| crystal | space group | theory | result |
|---|---|---|---|
| RbSbSe3 | P-1 | optB86b-vdW | mass per unit volume 4.69 g/cm³ |
| lithium orthotantalate | P2/c | DFT (PBE) | mass per unit volume 5.74 g/cm³; energy relative to competing phases -45 meV/atom; cohesion energy 5.68 eV atom⁻¹ |
| SrMn4O5 | C2/c | r2SCAN+U | mass per unit volume 4.38 g/cm³ |
| Li5OBr3 | P4/mmm | DFT (PBE) | mass per unit volume 3.22 g/cm³; energy relative to competing phases 21 meV/atom; cohesion energy 3.34 eV atom⁻¹ |
| Li2Mn9O16 | P-4 | r2SCAN+U | mass per unit volume 4.42 g/cm³; energy relative to competing phases 55 meV/atom |
| Li2CaPb | Fm-3m | r2SCAN meta-GGA | mass per unit volume 5.07 g/cm³; energy relative to competing phases -36 meV/atom; cohesion energy 2.54 eV atom⁻¹; DOS at EF 0.02 per eV per atom |
| Cs3YV2O8 | P-3m1 | r2SCAN+rVV10 | mass per unit volume 4.54 g/cm³; energy relative to competing phases -24 meV/atom; cohesion energy 5.65 eV atom⁻¹ |
| RhIr2Te3Cl3 | Cmc21 | r2SCAN+D4 | mass per unit volume 7.57 g/cm³; energy relative to competing phases 40 meV/atom |